Task: estimate the r2SCAN+rVV10 shifted to the HSE06 gap result for La₃AsSe₆ (space group Cmc2₁).
Answer: refractive index at 589 nm (along a) 3.03, refractive index at 589 nm (along b) 3.08 and refractive index at 589 nm (along c) 3.29

Q: What does r2SCAN+U+rVV10 shifted to the HSE06 gap give for manganese protactinium iodide (MnPaI₆) (space group C2/m)?
A: The refractive index at 589 nm (along b) is 2.07, the refractive index at 589 nm (at 53° from c) is 2.14 and the refractive index at 589 nm (at 34° from a) is 2.16.

Q: What does r2SCAN shifted to the HSE06 gap give for strontium zinc iridium oxide (SrZnIrO₅) (space group C2/c)?
A: The refractive index at 589 nm (at 51° from a) is 3.65, the refractive index at 589 nm (along b) is 3.71 and the refractive index at 589 nm (at 30° from c) is 4.35.

Task: estimate the r2SCAN+U shifted to the HSE06 gap result for zinc nickel fluoride (Zn₂NiF₆) (space group C2/m).
Answer: refractive index at 589 nm (perpendicular to the ab plane) 1.51, refractive index at 589 nm (along a) 1.51 and refractive index at 589 nm (along b) 1.53